| compound | method | unit cell volume (2 atoms) [Å³] |
|---|---|---|
| W | MACE-MPA-0 (machine-learned potential) | 32.00 |